Calculated properties

| formula | space group | functional | result |
|---|---|---|---|
| 1T-tin(IV) selenide | No. 164 | PBE+D3(BJ) | unit cell volume 76.74 Å³; number of atoms in the cell 3; volume per atom 25.58 Å³ |
| vanadium tin oxide (VSnO4) | No. 65 | PET-OMat-S (machine-learned potential) | unit cell volume 137.4 Å³; number of formula units Z 2; volume per atom 11.45 Å³ |
| Hg4MgSTe4 | No. 44 | PET-OMAD-S (machine-learned potential) | volume of the unit cell 641.7 Å³; number of formula units Z 2 |
| Pd2SI2 | No. 141 | r2SCAN | unit cell volume (20 atoms) 611.2 Å³; volume per atom 30.56 Å³ |
| dilithium tetraborate | No. 110 | AM05 | unit-cell volume 978.6 Å³; number of atoms in the cell 104; volume per atom 9.410 Å³ |
| lanthanum rhodium arsenide (La3Rh7As4) | No. 12 | r2SCAN | cell volume V 506.8 Å³; number of atoms in the cell 28 |
| tantalum vanadium germanide (TaVGe) | No. 129 | PET-OMat-S (machine-learned potential) | unit cell volume (6 atoms) 92.64 Å³; volume per atom 15.44 Å³ |
| Co2Ca2GeN | No. 71 | MACE-MPA-0 (machine-learned potential) | volume of the conventional unit cell 202.3 Å³; number of atoms in the cell 12; volume per atom 16.86 Å³ |
| β-Pd3Mg | No. 221 | PBEsol | volume of the unit cell 59.59 Å³; number of atoms in the cell 4 |
| Zn2Si2Bi3P | No. 1 | r2SCAN | unit cell volume (Z = 1) 216.5 Å³ |
| Cu3Au-type Pt3Sc | - | CHGNet 0.3.0 (machine-learned potential) | unit cell volume 65.02 Å³; number of formula units Z 1 |
| Sc2AlInO6 | R3 | PBEsol | unit-cell volume (hexagonal axes) 332.0 Å³; number of formula units Z 3 |